Computed values

| compound | symmetry | theory | result |
|---|---|---|---|
| Ba3ScBi3 | P21/c | r2SCAN+rVV10 | bismuth 6p occupation number per atom 4.7; bismuth 6p band centre (filled states only, valence band top at zero) -0.98 eV |
| BaPdAu2 | R-3m | r²SCAN | barium 5p occupation number per atom 6.0; DOS-weighted average of E − EF over occupied Ba 5p states -13.85 eV; palladium 4d occupation number per atom 9.5; DOS-weighted average of E − EF over occupied Pd 4d states -2.24 eV; gold 5d occupation number per atom 9.8; DOS-weighted average of E − EF over occupied Au 5d states -4.40 eV |
| C14H16Cl2N4O4 | C2/c | r2SCAN+rVV10 | nitrogen 2p occupation number per atom 3.5; nitrogen 2p band centre (filled states only, valence band top at zero) -6.10 eV; chlorine 3p occupation number per atom 5.7; chlorine 3p band centre (filled states only, valence band top at zero) -0.64 eV |
| YInSn2Cl8 | P-1 | r2SCAN+rVV10 | yttrium 4d occupation number per atom 1.6; indium 5s occupation number per atom 1.9; indium 5s band centre (filled states only, valence band top at zero) -1.85 eV; indium 5p occupation number per atom 0.7; tin 5s occupation number per atom 1.9; tin 5s band centre (filled states only, valence band top at zero) -4.69 eV |
| vanadium(IV) sulfate | P1 | r2SCAN+U | vanadium 3d occupation number per atom 2.9; vanadium 3d band centre (filled states only, valence band top at zero) -3.71 eV; sulfur 3p occupation number per atom 1.2; sulfur 3p band centre (filled states only, valence band top at zero) -6.91 eV; oxygen 2p occupation number per atom 4.8; oxygen 2p band centre (filled states only, valence band top at zero) -3.79 eV |
| Sr2GaGe | Amm2 | r²SCAN | gallium 4s occupation number per atom 1.4; DOS-weighted average of E − EF over occupied Ga 4s states -5.78 eV; gallium 4p occupation number per atom 2.8; DOS-weighted average of E − EF over occupied Ga 4p states -1.54 eV; germanium 4s occupation number per atom 1.5; DOS-weighted average of E − EF over occupied Ge 4s states -7.91 eV |
| YbY2Se4 | Pnma | r2SCAN+rVV10 | ytterbium 5d occupation number per atom 1.6; ytterbium 4f occupation number per atom 13.6; DOS-weighted average of E − EF over occupied Yb 4f states -0.09 eV; yttrium 4d occupation number per atom 1.8; selenium 4p occupation number per atom 4.7; DOS-weighted average of E − EF over occupied Se 4p states -3.73 eV |
| LaCo4Si4 | I4/m | r²SCAN | lanthanum 5d occupation number per atom 2.4; DOS-weighted average of E − EF over occupied La 5d states -3.13 eV; lanthanum 4f occupation number per atom 0.2; DOS-weighted average of E − EF over occupied La 4f states -2.04 eV; cobalt 3d occupation number per atom 8.0; DOS-weighted average of E − EF over occupied Co 3d states -2.47 eV |
| TlLuS2 | R-3m | r²SCAN | thallium 6s occupation number per atom 1.9; thallium 6s band centre (filled states only, valence band top at zero) -4.76 eV; thallium 6p occupation number per atom 0.9; lutetium 5d occupation number per atom 1.8; lutetium 4f occupation number per atom 14; lutetium 4f band centre (filled states only, valence band top at zero) -4.59 eV |
| Ca2Zn6Sn3 | P-62m | r²SCAN | zinc 3d occupation number per atom 10; DOS-weighted average of E − EF over occupied Zn 3d states -7.66 eV; tin 5s occupation number per atom 1.7; DOS-weighted average of E − EF over occupied Sn 5s states -7.85 eV; tin 5p occupation number per atom 4.1; DOS-weighted average of E − EF over occupied Sn 5p states -2.77 eV |
| ScAl2Ge2 | P-3m1 | r²SCAN | scandium 3d occupation number per atom 1.9; DOS-weighted average of E − EF over occupied Sc 3d states -2.55 eV; aluminum 3p occupation number per atom 1.9; DOS-weighted average of E − EF over occupied Al 3p states -5.46 eV; germanium 4s occupation number per atom 1.3; DOS-weighted average of E − EF over occupied Ge 4s states -9.72 eV |
| Ag2Al2Te3S | C2 | r2SCAN+rVV10 | silver 4d occupation number per atom 9.9; silver 4d band centre (filled states only, valence band top at zero) -3.51 eV; aluminum 3p occupation number per atom 1.8; tellurium 5s occupation number per atom 1.7; tellurium 5s band centre (filled states only, valence band top at zero) -11.16 eV; tellurium 5p occupation number per atom 4.6 |
| Sr3In4Sn2 | C2/m | r²SCAN | indium 5s occupation number per atom 1.2; DOS-weighted average of E − EF over occupied In 5s states -6.05 eV; indium 5p occupation number per atom 2.4; DOS-weighted average of E − EF over occupied In 5p states -2.78 eV; tin 5s occupation number per atom 1.4; DOS-weighted average of E − EF over occupied Sn 5s states -7.67 eV |
| EuOs2P2 | I4/mmm | r²SCAN | europium 5d occupation number per atom 1.7; europium 4f occupation number per atom 6.8; DOS-weighted average of E − EF over occupied Eu 4f states -0.49 eV; osmium 5d occupation number per atom 7.0; DOS-weighted average of E − EF over occupied Os 5d states -3.30 eV; phosphorus 3p occupation number per atom 3.4 |
| Sr2Pd4Zn3In | P-4m2 | r²SCAN | indium 5p occupation number per atom 2.5; DOS-weighted average of E − EF over occupied In 5p states -2.82 eV |
| Sr2RhPt3Ge4 | P-4m2 | r²SCAN | rhodium 4d occupation number per atom 8.5; DOS-weighted average of E − EF over occupied Rh 4d states -2.70 eV; platinum 5d occupation number per atom 9.0; DOS-weighted average of E − EF over occupied Pt 5d states -3.91 eV; germanium 4s occupation number per atom 1.5; DOS-weighted average of E − EF over occupied Ge 4s states -9.03 eV |